First-principles data

Al₁₀RhCuNi₈ (I4/mmm) / MACE-MPA-0 (machine-learned potential) / unit cell volume 490.8 Å³ / number of atoms in the cell 40
FeTb₂Se₄ (Pnma) / r²SCAN / unit cell volume 769.2 Å³ / number of formula units Z 4 / volume per atom 27.47 Å³